First-principles data

| formula | space group | theory | result |
|---|---|---|---|
| La<sub>6</sub>IrO<sub>12</sub> | R-3, rhombohedral | r2SCANh | unit cell volume (hexagonal axes, Z = 3) 909.0 Å³; volume per atom 15.95 Å³ |
| cadmium cyanamide (CdCN<sub>2</sub>) | I-4m2, tetragonal | LDA | cell volume (Z = 2) 125.7 Å³ |
| Ti<sub>2</sub>Se | P6<sub>3</sub>/mmc, hexagonal | r2SCAN | volume of the unit cell 105.2 Å³; number of formula units Z 2 |
| K<sub>2</sub>MnCl<sub>4</sub>Br<sub>2</sub> | I4/mmm, tetragonal | PBEsol | conventional cell volume (Z = 2) 470.1 Å³ |
| TiWPtCu | P4mm, tetragonal | PET-OMAD-S (machine-learned potential) | cell volume V (Z = 1) 58.01 Å³ |
| Si2CO6 | C222 | PBEsol | volume of the conventional unit cell 209.7 Å³; number of formula units Z 2 |
| LiPdGaF<sub>6</sub> | P-31c, trigonal | PET-MAD-S 1.6 (machine-learned potential) | unit-cell volume (Z = 2) 204.0 Å³ |
| MgSnO3 | C2/m | SevenNet-0 (machine-learned potential) | unit cell volume (20 atoms) 255.0 Å³ |
| ordered KMg<sub>0.5</sub>Zn<sub>0.5</sub>F<sub>3</sub> | Fm-3m, cubic | r2SCAN+D3(BJ) | unit-cell volume (40 atoms) 510.9 Å³ |
| AuGeSb | P2<sub>1</sub>3, cubic | BEEF-vdW | cell volume 285.7 Å³; number of formula units Z 4 |
| Sr<sub>2</sub>Cu<sub>2</sub>BiSb | P-4m2, tetragonal | HSE06 | cell volume V (Z = 2) 322.2 Å³; volume per atom 26.85 Å³ |
| NaCl-type tin monosulfide | - | WC | unit cell volume 189.3 Å³; number of formula units Z 4 |
| C40 VSi2 | P6222 | HSE06 | conventional cell volume (Z = 3) 111.3 Å³; volume per atom 12.37 Å³ |
| Zr<sub>3</sub>SSe<sub>5</sub> | P31m, trigonal | rVV10 | volume of the unit cell 230.5 Å³; number of atoms in the cell 9 |
| tetragonal germanium dioxide | - | PBE+D3 | cell volume V 58.59 Å³; number of formula units Z 2 |
| MoNb<sub>6</sub>In | Pm-3, cubic | SevenNet-0 (machine-learned potential) | unit cell volume (8 atoms) 147.7 Å³ |
| delafossite silver indium oxide | R-3m, rhombohedral | SevenNet-l3i5 (machine-learned potential) | conventional cell volume (hexagonal axes) 185.5 Å³; number of formula units Z 3; volume per atom 15.46 Å³ |
| ordered Sn<sub>0.875</sub>Si<sub>0.125</sub> | P3m1, trigonal | PBEsol | conventional cell volume 262.3 Å³; number of atoms in the cell 8 |
| BeGa<sub>2</sub>SiN<sub>4</sub> | Pc, monoclinic | HSE06 | cell volume (16 atoms) 155.5 Å³; volume per atom 9.720 Å³ |
| W<sub>5</sub>V<sub>2</sub> | I4/mmm, tetragonal | r2SCAN | volume of the conventional unit cell 213.1 Å³; number of formula units Z 2 |
| Zr3SeTe5 | P3m1 | rev-vdW-DF2 | unit cell volume 260.9 Å³; number of formula units Z 1 |
| ordered ZnS<sub>0.25</sub>Se<sub>0.75</sub> | P3m1, trigonal | Stillinger-Weber (force field) | volume of the conventional unit cell 176.6 Å³; number of atoms in the cell 8 |
| ordered GaP<sub>0.25</sub>As<sub>0.5</sub>Sb<sub>0.25</sub> | P-42m, tetragonal | r2SCAN | volume of the conventional unit cell (8 atoms) 188.3 Å³ |
| Sc<sub>4</sub>V<sub>7</sub>C<sub>9</sub> | Cm, monoclinic | r2SCAN | conventional cell volume 438.8 Å³; number of formula units Z 2 |
| RbCu<sub>2</sub>PSe<sub>4</sub> | P3<sub>1</sub>21, trigonal | r2SCAN | unit cell volume (Z = 3) 577.7 Å³ |
| La4Al4SeS | C2/m | PBEsol | volume of the conventional unit cell (20 atoms) 504.5 Å³ |
| Ti4GaC3Te | R3m | r2SCAN | unit cell volume (hexagonal axes) 363.4 Å³; number of formula units Z 3 |
| BaPdP | P-6m2, hexagonal | r2SCAN | volume of the conventional unit cell 73.26 Å³; number of formula units Z 1; volume per atom 24.42 Å³ |
| MgZn<sub>2</sub>Te<sub>3</sub> | I-4m2, tetragonal | PBE | unit cell volume 372.0 Å³; number of formula units Z 2; volume per atom 31.00 Å³ |
| Sr<sub>2</sub>Ni<sub>5</sub>O<sub>10</sub>Br<sub>2</sub> | P-1, triclinic | r2SCAN+rVV10 | cell volume (Z = 1) 304.2 Å³ |
| Ge<sub>2</sub>SiP<sub>3</sub> | Cm, monoclinic | PBE+D3(BJ) | cell volume 468.7 Å³; number of formula units Z 4; volume per atom 19.53 Å³ |
| ordered In<sub>1.5</sub>Al<sub>0.5</sub>O<sub>3</sub> | Cm, monoclinic | r2SCAN | cell volume 256.8 Å³; number of atoms in the cell 20; volume per atom 12.84 Å³ |